Calculated properties

crystal	system	theory	Seebeck coefficient S at T = 600 K and doping concentration 1e+18 cm⁻³ [μV/K]	Seebeck coefficient S at T = 600 K and doping concentration 1e+19 cm⁻³ [μV/K]	Seebeck coefficient S at T = 600 K and doping concentration 1e+20 cm⁻³ [μV/K]
ZnGa₂O₄ spinel	n-type carriers	HSE06 + spin-orbit coupling	-419	-227	-77